DFT results

formula  symmetry  case  experimental value  theory  harmonic heat capacity CV at 298 K (r2SCAN) [J/(mol K)]
lead phosphate (Pb3(PO4)2)  C2/c, No. 15  -  heat capacity = 256.3 J/(mol K) (single crystal, 298 K)  r²SCAN, harmonic, at constant volume  234
Pt8Ag  P-31m, No. 162  -  -  r²SCAN, harmonic, at constant volume  217.8
CaSnAs  P4/nmm, No. 129  -  -  r²SCAN+rVV10, harmonic, at constant volume  71.7
SrGe(BO3)2  R-3, No. 148  -  -  r²SCAN, harmonic, at constant volume  154
Si3P4  I-42m  -  -  r²SCAN, harmonic, at constant volume  141.4
LiAl(SeO4)2  C2  -  -  r²SCAN, harmonic, at constant volume  205
tribarium silicate (Ba3SiO5)  I4/mcm, No. 140  -  -  r²SCAN, harmonic, at constant volume  180.0
Ti3PdC2  P63/mmc, No. 194  element: Pd, at: M  -  r²SCAN, harmonic, at constant volume  114.6
Ba10CuB5N12  C2/m, No. 12  -  -  r²SCAN+rVV10, harmonic, at constant volume  549
SrO2  I4/mmm  -  heat capacity = 16.5 cal/(mol K) (298.15 K)  r²SCAN, harmonic, at constant volume  63.9
W9Tc11Zn3Si37  P4mm, No. 99  -  -  r²SCAN, harmonic, at constant volume  1284
Ir6ZnGa5  Immm, No. 71  -  -  r²SCAN, harmonic, at constant volume  284